First-principles data

When 9R-BaRuO3 (space group #166) is calculated with LDA, the unit cell volume (hexagonal axes) is 588.6 Å³, the number of atoms in the cell is 45 and the volume per atom is 13.08 Å³. When HfTi3N4 (space group P4/mmm) is calculated with GFN1-xTB (tight binding), the volume of the unit cell is 75.60 Å³ and the number of formula units Z is 1. We ran PBEsol0 on Ge7S3Se4 (space group #160) and found that its conventional cell volume (hexagonal axes, Z = 3) is 893.8 Å³ and its volume per atom is 21.28 Å³. When CaSi2Ge2 (space group #164) is calculated with PBE+D3(BJ), the volume of the unit cell (Z = 1) is 103.0 Å³ and the volume per atom is 20.60 Å³. We ran PBE+D3(BJ) on GaB5N4P2 (space group #8) and found that its conventional cell volume (24 atoms) is 297.2 Å³ and its volume per atom is 12.38 Å³. We ran r²SCAN on SiNBr (space group #29) and found that its volume of the conventional unit cell (12 atoms) is 232.7 Å³. When Cs2SiAs2 (space group Ibam) is calculated with HSE, the volume of the conventional unit cell is 728.7 Å³, the number of atoms in the cell is 20 and the volume per atom is 36.44 Å³. When Ti4MoWSe2Te10 (space group Cm) is calculated with r²SCAN+rVV10, the unit-cell volume (36 atoms) is 938.8 Å³. We ran MACE-MPA-0 (machine-learned potential) on Ba2Sn3O8 (space group #12) and found that its unit cell volume (Z = 2) is 436.0 Å³. We ran r²SCAN on Cs2Ga2GeAs4 (space group #46) and found that its cell volume V (Z = 4) is 1075 Å³. When SrPdBi2O6 (space group #146) is calculated with LDA, the unit-cell volume (hexagonal axes, 30 atoms) is 432.1 Å³. When W7Cu (space group #12) is calculated with HSE, the unit cell volume is 247.3 Å³, the number of formula units Z is 2 and the volume per atom is 15.46 Å³. We ran PBE+D3(BJ) on TiZr2S4Se2 (space group #164) and found that its cell volume V (Z = 1) is 191.4 Å³. We ran r²SCAN+rVV10 on LiBaBi (space group #194) and found that its volume of the conventional unit cell is 198.1 Å³ and its number of atoms in the cell is 6. When Hg4SeTe3 (space group #166) is calculated with GGA-PBEsol, the unit cell volume (hexagonal axes) is 624.6 Å³, the number of formula units Z is 3 and the volume per atom is 26.03 Å³. When Tl2Cu2SnS4 (space group #72) is calculated with r²SCAN+rVV10, the unit cell volume is 805.3 Å³, the number of atoms in the cell is 36 and the volume per atom is 22.37 Å³. We ran r²SCAN+D3(BJ) on MgPtO3 (space group #63) and found that its volume of the conventional unit cell (20 atoms) is 200.3 Å³ and its volume per atom is 10.02 Å³. We ran optB86b-vdW on CsLiYTe3 (space group #63) and found that its volume of the unit cell is 832.1 Å³ and its number of atoms in the cell is 24. We ran r²SCAN on Pb2ZrTiO6 (space group I4mm) and found that its cell volume V is 271.8 Å³ and its number of atoms in the cell is 20. We ran TM on WZr3C4 (space group #38) and found that its volume of the unit cell is 244.4 Å³ and its number of formula units Z is 2. When K2BaMnV2O8 (space group #164) is calculated with HSE, the unit cell volume (Z = 1) is 209.0 Å³. When Ni2TiSn (space group Fm-3m) is calculated with optB86b-vdW, the unit cell volume (Z = 4) is 224.2 Å³. When HfGaB4 (space group Immm) is calculated with r²SCAN, the volume of the unit cell (Z = 2) is 117.5 Å³ and the volume per atom is 9.792 Å³. We ran rVV10 on C13H10N4Te5 (space group C2) and found that its unit cell volume is 945.8 Å³, its number of formula units Z is 2 and its volume per atom is 14.78 Å³.